Computed values

FePt<sub>4</sub> (space group I4/m) was studied in DFT (r2SCAN), where its conventional cell volume (10 atoms) equals 148.5 Å³. Within MACE-MPA-0 (machine-learned potential), Sr<sub>2</sub>ZrTiO<sub>6</sub> (space group Pm) is found to have a conventional cell volume of 179.0 Å³, a number of formula units Z of 1 and a volume per atom of 17.90 Å³.